Zn3MnO4 (Pmn21, No. 31) / r²SCAN+U / bulk over shear modulus: 3.91 / longitudinal sound speed: 5.96 km/s / transverse sound speed: 2.60 km/s / mean sound speed: 2.94 km/s / Debye temperature: 380 K / minimum lattice thermal conductivity: 1.2 W/(m K)
YFeRuSi2 (I-4m2) / r2SCAN (remark: metallic, and in good metals electrons carry most of the heat) / bulk over shear modulus: 2.02 / longitudinal sound speed: 6.25 km/s / transverse sound speed: 3.41 km/s / mean sound speed: 3.80 km/s / Debye temperature: 450 K / minimum lattice thermal conductivity: 1.1 W/(m K)
Ba2SiSe3S (P21/m, No. 11) / r²SCAN+rVV10 / bulk over shear modulus: 2.09 / longitudinal sound speed: 3.27 km/s / transverse sound speed: 1.77 km/s / mean sound speed: 1.97 km/s / Debye temperature: 191 K / minimum lattice thermal conductivity: 0.40 W/(m K)
Ba3AlP3 (Pnma) / r²SCAN+rVV10 / bulk over shear modulus: 1.73 / longitudinal sound speed: 3.99 km/s / transverse sound speed: 2.28 km/s / mean sound speed: 2.53 km/s / Debye temperature: 243 K / minimum lattice thermal conductivity: 0.49 W/(m K)
Nb8Pd (Fmmm, No. 69) / r2SCAN (remark: metallic, and in good metals electrons carry most of the heat) / bulk over shear modulus: 3.53 / longitudinal sound speed: 5.32 km/s / transverse sound speed: 2.41 km/s / mean sound speed: 2.72 km/s / Debye temperature: 311 K / minimum lattice thermal conductivity: 0.83 W/(m K)
C11H10CrO3 (P21/m, No. 11) / r²SCAN+rVV10 / bulk over shear modulus: 2.36 / longitudinal sound speed: 3.27 km/s / transverse sound speed: 1.70 km/s / mean sound speed: 1.90 km/s / Debye temperature: 264 K / minimum lattice thermal conductivity: 0.81 W/(m K)
monoclinic GeP (C2/m) / r²SCAN+rVV10 / bulk over shear modulus: 1.26 / longitudinal sound speed: 4.19 km/s / transverse sound speed: 2.60 km/s / mean sound speed: 2.87 km/s / Debye temperature: 308 K / minimum lattice thermal conductivity: 0.68 W/(m K)
ScPtIn5 (P4/mmm, No. 123) / r2SCAN (remark: metallic, and in good metals electrons carry most of the heat) / bulk over shear modulus: 3.37 / longitudinal sound speed: 3.57 km/s / transverse sound speed: 1.65 km/s / mean sound speed: 1.86 km/s / Debye temperature: 196 K / minimum lattice thermal conductivity: 0.48 W/(m K)
Y2C (yttrium hypocarbide) (P-3m1, No. 164) / r²SCAN+rVV10 (remark: metallic, and in good metals electrons carry most of the heat) / bulk over shear modulus: 2.47 / longitudinal sound speed: 4.62 km/s / transverse sound speed: 2.37 km/s / mean sound speed: 2.65 km/s / Debye temperature: 277 K / minimum lattice thermal conductivity: 0.64 W/(m K)
Eu2OI2 (Ibam, No. 72) / r²SCAN+rVV10 / bulk over shear modulus: 2.60 / longitudinal sound speed: 2.75 km/s / transverse sound speed: 1.39 km/s / mean sound speed: 1.56 km/s / Debye temperature: 150 K / minimum lattice thermal conductivity: 0.32 W/(m K)
BaSn4 (Cmcm, No. 63) / r2SCAN (remark: metallic, and in good metals electrons carry most of the heat) / bulk over shear modulus: 2.16 / longitudinal sound speed: 3.21 km/s / transverse sound speed: 1.72 km/s / mean sound speed: 1.92 km/s / Debye temperature: 182 K / minimum lattice thermal conductivity: 0.38 W/(m K)
Sc3Bi (I4/mmm, No. 139) / r2SCAN (remark: metallic, and in good metals electrons carry most of the heat) / bulk over shear modulus: 1.65 / longitudinal sound speed: 4.41 km/s / transverse sound speed: 2.56 km/s / mean sound speed: 2.84 km/s / Debye temperature: 293 K / minimum lattice thermal conductivity: 0.64 W/(m K)
Bi3ScO6 (R-3, No. 148) / r2SCAN / bulk over shear modulus: 2.08 / longitudinal sound speed: 3.91 km/s / transverse sound speed: 2.11 km/s / mean sound speed: 2.36 km/s / Debye temperature: 279 K / minimum lattice thermal conductivity: 0.71 W/(m K)
NiPd9In2 (P4/mmm, No. 123) / r2SCAN (remark: metallic, and in good metals electrons carry most of the heat) / bulk over shear modulus: 3.64 / longitudinal sound speed: 4.52 km/s / transverse sound speed: 2.03 km/s / mean sound speed: 2.29 km/s / Debye temperature: 274 K / minimum lattice thermal conductivity: 0.77 W/(m K)
CaZn2Al4 (Cmmm) / r2SCAN (remark: metallic, and in good metals electrons carry most of the heat) / bulk over shear modulus: 2.35 / longitudinal sound speed: 5.56 km/s / transverse sound speed: 2.90 km/s / mean sound speed: 3.24 km/s / Debye temperature: 367 K / minimum lattice thermal conductivity: 0.91 W/(m K)
Sr2MgPd4Ga3 (P-4m2, No. 115) / r2SCAN (remark: metallic, and in good metals electrons carry most of the heat) / bulk over shear modulus: 3.98 / longitudinal sound speed: 3.96 km/s / transverse sound speed: 1.72 km/s / mean sound speed: 1.94 km/s / Debye temperature: 211 K / minimum lattice thermal conductivity: 0.55 W/(m K)
La2Ru3 (Cmce, No. 64) / r2SCAN (remark: metallic, and in good metals electrons carry most of the heat) / bulk over shear modulus: 3.79 / longitudinal sound speed: 3.95 km/s / transverse sound speed: 1.75 km/s / mean sound speed: 1.97 km/s / Debye temperature: 210 K / minimum lattice thermal conductivity: 0.53 W/(m K)
PdSnSe2 (Pmn21) / r2SCAN (remark: metallic, and in good metals electrons carry most of the heat) / bulk over shear modulus: 2.51 / longitudinal sound speed: 4.04 km/s / transverse sound speed: 2.06 km/s / mean sound speed: 2.31 km/s / Debye temperature: 245 K / minimum lattice thermal conductivity: 0.58 W/(m K)
SnO(SeO3) (Ima2, No. 46) / r2SCAN / bulk over shear modulus: 1.90 / longitudinal sound speed: 4.58 km/s / transverse sound speed: 2.55 km/s / mean sound speed: 2.84 km/s / Debye temperature: 346 K / minimum lattice thermal conductivity: 0.90 W/(m K)
C12H16CaK2N12O16 (C2/m, No. 12) / r²SCAN+rVV10 / bulk over shear modulus: 3.86 / longitudinal sound speed: 4.52 km/s / transverse sound speed: 1.99 km/s / mean sound speed: 2.24 km/s / Debye temperature: 312 K / minimum lattice thermal conductivity: 1.0 W/(m K)
Tm6CoBi2 (P-62m, No. 189) / r²SCAN+rVV10 (remark: metallic, and in good metals electrons carry most of the heat) / bulk over shear modulus: 1.86 / longitudinal sound speed: 3.28 km/s / transverse sound speed: 1.84 km/s / mean sound speed: 2.05 km/s / Debye temperature: 206 K / minimum lattice thermal conductivity: 0.44 W/(m K)
CaFeRuGe2 (I-4m2) / r2SCAN (remark: metallic, and in good metals electrons carry most of the heat) / bulk over shear modulus: 1.90 / longitudinal sound speed: 5.26 km/s / transverse sound speed: 2.92 km/s / mean sound speed: 3.26 km/s / Debye temperature: 374 K / minimum lattice thermal conductivity: 0.92 W/(m K)
La2Ni3RuSb4 (P-4m2, No. 115) / r2SCAN (remark: metallic, and in good metals electrons carry most of the heat) / bulk over shear modulus: 2.49 / longitudinal sound speed: 4.45 km/s / transverse sound speed: 2.27 km/s / mean sound speed: 2.55 km/s / Debye temperature: 277 K / minimum lattice thermal conductivity: 0.66 W/(m K)
Sc6Ru5As (Immm) / r2SCAN (remark: metallic, and in good metals electrons carry most of the heat) / bulk over shear modulus: 2.27 / longitudinal sound speed: 5.62 km/s / transverse sound speed: 2.96 km/s / mean sound speed: 3.31 km/s / Debye temperature: 386 K / minimum lattice thermal conductivity: 0.99 W/(m K)